Calculated properties

With PBEsol, harmonic, we obtain for CsBi2CuS4 in Cmcm (element: Cu) an upper bound over lower bound of the lowest phononic bandgap from DFT-PBEsol (taken as 1 without a gap) of 1.16, a ZPE (PBEsol) of 25.1 meV atom⁻¹, a vibrational contribution to the entropy at T = 298 K from DFT-PBEsol of 329.6 J/(mol K), a normalized first moment of the Cu partial phonon DOS (PBEsol) of 111 cm^-1, a copper mean force constant ⟨F⟩ calculated with PBEsol of 62 N/m and a DFT-PBEsol per-axis ⟨u²⟩^(1/2) of Cu at T = 0 K of 0.0546 Å.
Calculations on Ru2ZrIn in Fm-3m with PBEsol, harmonic yield an upper bound over lower bound of the lowest phononic bandgap from DFT-PBEsol (taken as 1 without a gap) of 1, a ZPE (PBEsol) of 29.5 meV atom⁻¹ and a vibrational contribution to the entropy at T = 298 K from DFT-PBEsol of 133.6 J/(mol K).